We ran r2SCAN meta-GGA on wurtz-kesterite SnZnLi2Se4 (remark: without LO-TO splitting) and found that its highest-frequency Γ mode without LO–TO splitting is 350 1/cm.
We ran isotropic Eliashberg theory in r2SCAN on ordered Hf0.5Ti0.5N in R-3m and found that its superconducting transition temperature from isotropic Eliashberg theory is 10.5 K.